Simulation summary

Zr2In [P6_3/mmc]
functional: DFT (r2SCAN)
unit cell volume: 134.2 Å³
number of atoms in the cell: 6
volume per atom: 22.37 Å³

CsAuHg [P6_3/mmc]
functional: DFT (PBE)
unit cell volume (6 atoms): 227.5 Å³
volume per atom: 37.91 Å³

HfZr3Zn2 [P4mm]
functional: AM05
unit-cell volume: 117.3 Å³
number of formula units Z: 1
volume per atom: 19.55 Å³

BiSb3S2Se2Te2 [Pm]
functional: HSE06+D3
volume of the conventional unit cell: 289.4 Å³
number of formula units Z: 1
volume per atom: 28.94 Å³

Ba2Pd5P [I4mm]
functional: DFT (r2SCAN)
unit-cell volume (16 atoms): 359.8 Å³

Hf2AlC MAX phase
functional: MACE-MPA-0 (machine-learned potential)
volume of the conventional unit cell (8 atoms): 132.6 Å³

CrPuO3 [Pnma]
functional: r2SCAN+U
volume of the unit cell: 229.2 Å³
number of formula units Z: 4

GaV2O5 [P-1]
functional: DFT (r2SCAN)
cell volume: 488.2 Å³
number of atoms in the cell: 48
volume per atom: 10.17 Å³

ZrGeO4 [P4/mmm]
functional: rigid-ion Morse (force field)
volume of the conventional unit cell (6 atoms): 60.57 Å³
volume per atom: 10.09 Å³

Ti3W4 [R-3m]
functional: EAM (force field)
unit-cell volume (hexagonal axes): 351.0 Å³
number of formula units Z: 3

Li2Cu2In8AsP3S8 [Pm]
functional: DFT (r2SCAN)
cell volume: 560.6 Å³
number of atoms in the cell: 24

La5Si3 [I4/mcm]
functional: PET-OMat (a learned potential that was trained on PBE), at its own relaxed structure and not DFT's
cell volume V (Z = 4): 893.8 Å³

TaSnSe2 [P6_3/mmc]
functional: DFT (r2SCAN)
unit cell volume (8 atoms): 188.8 Å³
volume per atom: 23.60 Å³

RbTaWO6 [Imma]
functional: DFT (r2SCAN)
unit-cell volume (Z = 4): 555.8 Å³

Zr2S2IBr [Pmm2]
functional: r2SCAN+rVV10
unit-cell volume: 156.1 Å³
number of formula units Z: 1

Sc2O2IBr [C2/m]
functional: r2SCAN+D3(BJ)-ATM
unit cell volume: 512.1 Å³
number of formula units Z: 4
volume per atom: 21.34 Å³